{"compound": "Os9Zn2B8", "space_group": "R3m", "method": "DFT-PBE", "unit cell volume (hexagonal axes) [Å³]": 635.6, "number of atoms in the cell": 57}